DFT results

TiZr2HfO8 [#21] by MACE-MPA-0 (machine-learned potential) → unit cell volume 336.4 Å³, number of atoms in the cell 24
Sc2InN3 [Immm] by r²SCAN → volume of the unit cell (Z = 2) 142.6 Å³
Sn3ZrTe8 [#166] by rVV10 → cell volume (hexagonal axes) 1201 Å³, number of formula units Z 3
SnGeSe3 [#14] by rVV10 → unit cell volume 569.8 Å³, number of formula units Z 4, volume per atom 28.49 Å³
Al5Ag [#123] by GGA-PBEsol → cell volume 97.26 Å³, number of formula units Z 1, volume per atom 16.21 Å³
CdScRbF6 [#149] by mBEEF → cell volume V (Z = 1) 171.1 Å³
HfPbO3 [#160] by r²SCAN → volume of the unit cell (hexagonal axes) 213.4 Å³, number of formula units Z 3, volume per atom 14.22 Å³
calciotantite (Ta4CaO11) by r²SCAN → volume of the unit cell (Z = 2) 411.8 Å³, volume per atom 12.87 Å³
Ta2ZnC [P63/mmc] by GGA-PBEsol → cell volume (Z = 2) 112.2 Å³, volume per atom 14.02 Å³
Pb2Mg2Cs4AsP3 [#42] by GGA-PBEsol → volume of the conventional unit cell 1536 Å³, number of atoms in the cell 48
beta-ZrSi [Cmcm] by GGA-PBEsol → unit cell volume 137.9 Å³, number of atoms in the cell 8
LuOH [#166] by HSE → conventional cell volume (hexagonal axes) 212.6 Å³, number of atoms in the cell 18
Ga4N3As [#25] by GGA-PBEsol → cell volume (Z = 1) 108.8 Å³
Zn4Se2STe [#6] by r²SCAN → cell volume 186.6 Å³, number of atoms in the cell 8
Sr2RuO5 [Cmce] by r²SCAN → volume of the unit cell 842.9 Å³, number of atoms in the cell 64
A15 AuNb3 by PBE0 → unit cell volume 141.1 Å³, number of atoms in the cell 8
Mg4KSb3 [#166] by optB88-vdW → cell volume (hexagonal axes) 731.8 Å³, number of atoms in the cell 24
tetragonal BaC2 by PET-OMAD-S (machine-learned potential) → unit-cell volume 133.8 Å³, number of formula units Z 2, volume per atom 22.31 Å³
Ti6Ge5 [#72] by r²SCAN → unit cell volume 697.8 Å³, number of formula units Z 4
Ge5HfN8 [#82] by PET-OMat-S (machine-learned potential) → unit cell volume 346.0 Å³, number of formula units Z 2
InNiAuPd [#47] by r²SCAN → unit cell volume (Z = 1) 62.23 Å³
NaDy(SO4)2·H2O [#152] by r²SCAN → cell volume 511.2 Å³, number of formula units Z 3, volume per atom 11.36 Å³
Fe2Cu2Te3S [#5] by PET-OMat-S (machine-learned potential) (remark: not the ground state) → unit cell volume 359.9 Å³, number of formula units Z 2
Ga2La [#191] by RPBE → volume of the unit cell 75.35 Å³, number of atoms in the cell 3
Ta6Mo5Co [Immm] by EAM (force field) → volume of the unit cell (Z = 2) 395.1 Å³
ScCaCsF6 [#74] by r²SCAN → unit cell volume 686.9 Å³, number of formula units Z 4, volume per atom 19.08 Å³
Fe3Pb2O6Br [#2] by r2SCAN+U → cell volume 209.2 Å³, number of atoms in the cell 12, volume per atom 17.43 Å³
AgSc3S [#62] by r²SCAN → cell volume (Z = 4) 417.0 Å³
IrBa4O7 [#5] by r²SCAN → unit cell volume 411.1 Å³, number of atoms in the cell 24
Ta2Se5 [#65] by PET-MAD-S 1.6 (machine-learned potential) → conventional cell volume 396.5 Å³, number of atoms in the cell 14
Fe2Pd5 [C2/c] by EAM (force field) → cell volume 391.4 Å³, number of formula units Z 4
löllingite-type RuAs2 by optB86b-vdW → unit-cell volume 101.4 Å³, number of formula units Z 2